{"formula": "AuF4", "sg": "Fdd2", "xc": "r2SCAN shifted to the HSE06 gap", "long-wavelength limit of the optical refractive index n∞": 2.16, "optical dielectric constant": 4.67, "real part of the complex refractive index at 589 nm": 3.19, "static electronic birefringence": 0.220, "birefringence (λ = 589 nm)": 0.932, "photon energy at which the direct absorption coefficient reaches 1 μm⁻¹ [eV]": 2.09}
{"formula": "Rb2HgF8", "sg": "C2/m", "xc": "r2SCAN shifted to the HSE06 gap", "long-wavelength limit of the optical refractive index n∞": 1.67, "optical dielectric constant": 2.78, "real part of the complex refractive index at 589 nm": 1.76, "static electronic birefringence": 0.110, "birefringence (λ = 589 nm)": 0.148, "photon energy at which the direct absorption coefficient reaches 1 μm⁻¹ [eV]": 2.68}
{"formula": "orthorhombic I₂O₄Sr₃Te", "sg": "Amm2", "xc": "r2SCAN shifted to the HSE06 gap", "long-wavelength limit of the optical refractive index n∞": 1.96, "optical dielectric constant": 3.84, "real part of the complex refractive index at 589 nm": 2.01, "static electronic birefringence": 0.101, "birefringence (λ = 589 nm)": 0.109, "reciprocal dispersive power": 28}
{"formula": "orthorhombic Br₄Cl₃Cs₃Ge₂", "sg": "Imm2", "xc": "r2SCAN+rVV10 shifted to the HSE06 gap", "long-wavelength limit of the optical refractive index n∞": 2.17, "optical dielectric constant": 4.69, "real part of the complex refractive index at 589 nm": 2.36, "static electronic birefringence": 0.230, "birefringence (λ = 589 nm)": 0.313, "photon energy at which the direct absorption coefficient reaches 1 μm⁻¹ [eV]": 1.75}
{"formula": "Ba3Th2ZrAs6", "sg": "C2/m", "xc": "r2SCAN+rVV10 shifted to the HSE06 gap", "long-wavelength limit of the optical refractive index n∞": 3.78, "optical dielectric constant": 14.3, "real part of the complex refractive index at 589 nm": 3.33, "static electronic birefringence": 0.242, "birefringence (λ = 589 nm)": 0.639, "photon energy at which the direct absorption coefficient reaches 1 μm⁻¹ [eV]": 0.78}
{"formula": "orthorhombic AgLiSe", "sg": "Fddd", "xc": "r2SCAN shifted to the HSE06 gap", "long-wavelength limit of the optical refractive index n∞": 2.39, "optical dielectric constant": 5.73, "real part of the complex refractive index at 589 nm": 2.57, "static electronic birefringence": 0.052, "birefringence (λ = 589 nm)": 0.085, "photon energy at which the direct absorption coefficient reaches 1 μm⁻¹ [eV]": 2.96}
{"formula": "orthorhombic DyFeO₃", "sg": "Pnma", "xc": "r2SCAN+U shifted to the HSE06 gap", "long-wavelength limit of the optical refractive index n∞": 2.18, "optical dielectric constant": 4.74, "real part of the complex refractive index at 589 nm": 2.26, "static electronic birefringence": 0.048, "birefringence (λ = 589 nm)": 0.056, "reciprocal dispersive power": 19, "lab value": "size of the birefringence 0.034 (orthorhombic perovskite, at 633 nm)"}
{"formula": "AlCrO3", "sg": "R-3", "xc": "r2SCAN+U shifted to the HSE06 gap", "long-wavelength limit of the optical refractive index n∞": 1.98, "optical dielectric constant": 3.91, "real part of the complex refractive index at 589 nm": 2.01, "static electronic birefringence": 0.004, "birefringence (λ = 589 nm)": 0.005, "reciprocal dispersive power": 39}
{"formula": "Tl2PbPaCl8", "sg": "Pmmm", "xc": "r2SCAN+rVV10 shifted to the HSE06 gap", "long-wavelength limit of the optical refractive index n∞": 1.90, "optical dielectric constant": 3.61, "real part of the complex refractive index at 589 nm": 1.94, "static electronic birefringence": 0.021, "birefringence (λ = 589 nm)": 0.022, "reciprocal dispersive power": 33}
{"formula": "LiIn2TiCl6", "sg": "P-1", "xc": "r2SCAN+U shifted to the HSE06 gap", "long-wavelength limit of the optical refractive index n∞": 2.02, "optical dielectric constant": 4.07, "real part of the complex refractive index at 589 nm": 2.09, "static electronic birefringence": 0.044, "birefringence (λ = 589 nm)": 0.054, "photon energy at which the direct absorption coefficient reaches 1 μm⁻¹ [eV]": 3.32}
{"formula": "orthorhombic OSeSnSr", "sg": "Pnma", "xc": "r2SCAN+rVV10 shifted to the HSE06 gap", "long-wavelength limit of the optical refractive index n∞": 2.55, "optical dielectric constant": 6.51, "real part of the complex refractive index at 589 nm": 2.87, "static electronic birefringence": 0.252, "birefringence (λ = 589 nm)": 0.310, "photon energy at which the direct absorption coefficient reaches 1 μm⁻¹ [eV]": 2.31}
{"formula": "tetragonal AcAtBi₂O₄", "sg": "P4/mmm", "xc": "r2SCAN shifted to the HSE06 gap + spin-orbit coupling", "long-wavelength limit of the optical refractive index n∞": 3.03, "optical dielectric constant": 9.18, "real part of the complex refractive index at 589 nm": 2.74, "static electronic birefringence": 0.679, "birefringence (λ = 589 nm)": 0.036, "photon energy at which the direct absorption coefficient reaches 1 μm⁻¹ [eV]": 0.55}
{"formula": "cubic Cl₃CsYb", "sg": "Pm-3m", "xc": "r2SCAN+rVV10 shifted to the HSE06 gap", "long-wavelength limit of the optical refractive index n∞": 1.72, "optical dielectric constant": 2.97, "real part of the complex refractive index at 589 nm": 1.77, "reciprocal dispersive power": 18, "photon energy at which the direct absorption coefficient reaches 1 μm⁻¹ [eV]": 3.31, "calculated optical absorption onset relative to Eg [eV]": 0.21}
{"formula": "monoclinic CuO₆PdTe", "sg": "C2/c", "xc": "r2SCAN shifted to the HSE06 gap", "long-wavelength limit of the optical refractive index n∞": 2.42, "optical dielectric constant": 5.85, "real part of the complex refractive index at 589 nm": 2.58, "static electronic birefringence": 0.190, "birefringence (λ = 589 nm)": 0.199, "reciprocal dispersive power": 9.3}
{"formula": "tetragonal Mn₂Na₂OSe₂", "sg": "I4/mmm", "xc": "r2SCAN shifted to the HSE06 gap", "long-wavelength limit of the optical refractive index n∞": 2.27, "optical dielectric constant": 5.14, "real part of the complex refractive index at 589 nm": 2.40, "static electronic birefringence": 0.019, "birefringence (λ = 589 nm)": 0.040, "photon energy at which the direct absorption coefficient reaches 1 μm⁻¹ [eV]": 3.13}
{"formula": "C20H20I3N4O2Re", "sg": "P-1", "xc": "r2SCAN+rVV10 shifted to the HSE06 gap", "long-wavelength limit of the optical refractive index n∞": 1.99, "optical dielectric constant": 3.95, "real part of the complex refractive index at 589 nm": 2.14, "static electronic birefringence": 0.375, "birefringence (λ = 589 nm)": 0.520, "photon energy at which the direct absorption coefficient reaches 1 μm⁻¹ [eV]": 2.74}